Computed values

Task: estimate the r2SCAN+rVV10 result for an isolated sheet of orthorhombic Sn$_5$Mg$_3$O$_8$ (#35) (1-layer) (remark: doubtful: it includes the strain energy of another functional's geometry).
Answer: E$_{form}$ -1.76 eV/atom